Computed values

Compound  Symmetry  Method  Remark  Result
Al3Fe2Mn  Cmmm  PET-OMat-S (machine-learned potential)  -  unit cell volume 146.2 Å³; number of formula units Z 2
BiAc5S4  I4/m  r2SCAN+rVV10  -  unit cell volume (Z = 2) 611.4 Å³; volume per atom 30.57 Å³
KBa3MgSb3  Pm  hybrid DFT (HSE06)  -  unit cell volume 325.8 Å³; number of formula units Z 1
NiPd2HfGe2  P-4m2  SevenNet-l3i5 (machine-learned potential)  -  unit cell volume (Z = 1) 95.32 Å³
PdAuAl4  P4/mmm  DFT (PBEsol)  -  unit cell volume (6 atoms) 105.2 Å³; volume per atom 17.53 Å³
SnCs2Br4I2  I4/mmm  DFT (r2SCAN)  -  unit cell volume (Z = 2) 721.6 Å³; volume per atom 40.09 Å³
Ni4GeSi3  Pm  GFN1-xTB (tight binding)  doubtful: it relaxed to a cell whose proportions differ from the given one's by over 8%  unit cell volume 110.6 Å³; number of formula units Z 1
SnGeS2  R-3m  DFT (PBE)  -  unit cell volume (hexagonal axes) 268.2 Å³; number of atoms in the cell 12
hexagonal osmium monoboride  -  hybrid DFT (HSE06)  -  unit cell volume 20.34 Å³; number of atoms in the cell 2; volume per atom 10.17 Å³
Pb2Be2As3P  R3m  DFT (r2SCAN)  -  unit cell volume (hexagonal axes) 552.8 Å³; number of atoms in the cell 24
anatase titanium dioxide  I41/amd  PET-OMat-S (machine-learned potential)  -  unit cell volume 140.7 Å³; number of atoms in the cell 12; volume per atom 11.72 Å³
PtPd2Li3  P-3m1  DFT (r2SCAN)  -  unit cell volume (6 atoms) 81.96 Å³
calcium perrhenate  C2/m  r2SCAN+rVV10  -  unit cell volume (22 atoms) 339.6 Å³
C11H12O5  P1  r2SCAN+rVV10  -  unit cell volume 236.9 Å³; number of formula units Z 1; volume per atom 8.460 Å³
SrNa2S2  P-3m1  SOGGA  -  unit cell volume 120.0 Å³; number of atoms in the cell 5
SnGaLa2  Amm2  DFT (r2SCAN)  -  unit cell volume (Z = 2) 243.1 Å³; volume per atom 30.38 Å³
Nb2V2W3  Cm  DFT (PBEsol)  -  unit cell volume 215.2 Å³; number of formula units Z 2
Zr2Fe2In  P4/mbm  DFT (PBEsol)  -  unit cell volume (10 atoms) 169.8 Å³
ordered In0.5Ga0.5Bi  R-3m  vdW-DF-cx  -  unit cell volume (hexagonal axes, 12 atoms) 341.8 Å³
Al2Sc2C2Si  R3m  DFT (PBEsol)  -  unit cell volume (hexagonal axes) 335.7 Å³; number of atoms in the cell 21
BiAgCa  P63mc  DFT (r2SCAN)  -  unit cell volume 159.7 Å³; number of atoms in the cell 6; volume per atom 26.61 Å³
LiCaTlSn  F-43m  hybrid DFT (HSE06)  -  unit cell volume 410.0 Å³; number of formula units Z 4; volume per atom 25.62 Å³
Cu2AsO4Cl  P21/m  DFT (r2SCAN)  -  unit cell volume 224.6 Å³; number of atoms in the cell 16; volume per atom 14.04 Å³
IrMn3La2Si4  P-4m2  DFT (r2SCAN)  -  unit cell volume (Z = 1) 181.9 Å³; volume per atom 18.19 Å³
Sc3IrO6  R-3  r2SCANh  -  unit cell volume (hexagonal axes, Z = 6) 699.0 Å³; volume per atom 11.65 Å³
Sn4InPdAu2  P2/m  DFT (r2SCAN)  -  unit cell volume 189.8 Å³; number of atoms in the cell 8
Mo3NbO11  Cm  r2SCAN+rVV10  -  unit cell volume 412.8 Å³; number of atoms in the cell 30
RbKBr2F2  I4mm  DFT (PBEsol)  -  unit cell volume 299.2 Å³; number of formula units Z 2
LiNa4KSb2  R-3m  SevenNet-0+D3(BJ) (machine-learned potential)  -  unit cell volume (hexagonal axes) 685.9 Å³; number of formula units Z 3
AlGa2AgLa  I-4m2  hybrid DFT (HSE06)  -  unit cell volume 205.9 Å³; number of atoms in the cell 10
AlPd4Mg3  I4/mmm  DFT (PBEsol)  -  unit cell volume 241.6 Å³; number of formula units Z 2
Cu2AuMg  I4/mmm  MACE-MPA-0 (machine-learned potential)  -  unit cell volume (8 atoms) 118.9 Å³